First-principles data

## rhombohedral Cu8Ga9Sr2 in R-3m, #166
DFT (r2SCAN) results
conventional cell volume (hexagonal axes): 910.3 Å³
number of atoms in the cell: 57

## MnCr2V3O6(OH)6 in P1
r2SCAN+U+rVV10 results
conventional cell volume: 196.1 Å³
number of formula units Z: 1

## NbP in I41md
PET-OMAD-S+D3(BJ) (machine-learned potential) results
conventional cell volume (Z = 4): 120.3 Å³
volume per atom: 15.04 Å³

## hexagonal GaMgNi in P-62m, #189
DFT (PBEsol) results
conventional cell volume: 128.8 Å³
number of atoms in the cell: 9

## rokühnite (Cl2FeH4O2)
PET-OMat-S (machine-learned potential) results
remark: doubtful: it relaxed to a cell whose proportions differ from the given one's by over 8%
conventional cell volume: 251.4 Å³
number of atoms in the cell: 18
volume per atom: 13.97 Å³

## rhombohedral C3Li2Sn2 in R3m, #160
SevenNet-l3i5 (machine-learned potential) results
conventional cell volume (hexagonal axes, Z = 3): 295.2 Å³

## MoSn3Se8 in P3m1
r2SCAN+rVV10 results
conventional cell volume: 300.5 Å³
number of atoms in the cell: 12

## hexagonal CNa6O in P-6m2, #187
MACE-MPA-0 (machine-learned potential) results
conventional cell volume (8 atoms): 150.9 Å³

## orthorhombic Mo2N5W3 in Amm2, #38
DFT (PBEsol) results
conventional cell volume: 200.1 Å³
number of formula units Z: 2
volume per atom: 10.01 Å³

## AlB2-type tantalum diboride
PET-MAD-S 1.6 (machine-learned potential) results
conventional cell volume (3 atoms): 27.36 Å³
volume per atom: 9.121 Å³

## orthorhombic Mo2Ni9Ti in Fmmm, #69
EAM (force field) results
conventional cell volume: 574.1 Å³
number of formula units Z: 4

## rhombohedral As2BaNa4 in R-3m, #166
hybrid DFT (HSE06) results
conventional cell volume (hexagonal axes): 567.2 Å³
number of formula units Z: 3

## monoclinic calcium pyroborate in P21/c, #14
DFT (r2SCAN) results
conventional cell volume: 438.5 Å³
number of formula units Z: 4
volume per atom: 12.18 Å³

## rhombohedral InSiTe3 in R-3, #148
r2SCAN+rVV10 results
conventional cell volume (hexagonal axes, 30 atoms): 939.0 Å³
volume per atom: 31.30 Å³

## monoclinic SSe7W4 in Pm, #6
PBE+D3(BJ) results
conventional cell volume: 234.6 Å³
number of formula units Z: 1

## AgP2BiSe6 in P21
DFT (LDA) results
conventional cell volume (20 atoms): 519.1 Å³

## monoclinic Al2AuPt in P21/c, #14
PET-OMat-S (machine-learned potential) results
conventional cell volume: 269.4 Å³
number of atoms in the cell: 16
volume per atom: 16.84 Å³

## tetragonal AgAsLi2S4 in I-4, #82
r2SCAN+rVV10 results
conventional cell volume (Z = 2): 335.0 Å³

## tetragonal rubidium monoxide in P42/mnm, #136
DFT (LDA) results
conventional cell volume (6 atoms): 166.9 Å³

## rhombohedral AuCl6Ta in R-3, #148
DFT (r2SCAN) results
conventional cell volume (hexagonal axes, 24 atoms): 591.2 Å³
volume per atom: 24.64 Å³

## hexagonal MgSi4Sr in P6/mmm, #191
DFT (PBEsol) results
conventional cell volume: 114.5 Å³
number of formula units Z: 1
volume per atom: 19.08 Å³

## Y2GeBr2 in R-3m
r2SCAN+rVV10 results
conventional cell volume (hexagonal axes): 430.1 Å³
number of atoms in the cell: 15

## BaMnO3 in P63mc
DFT (LDA) results
conventional cell volume: 125.6 Å³
number of atoms in the cell: 10

## tetragonal CNb2Si2Th in P4/mmm, #123
r2SCAN+rVV10 results
conventional cell volume: 103.0 Å³
number of formula units Z: 1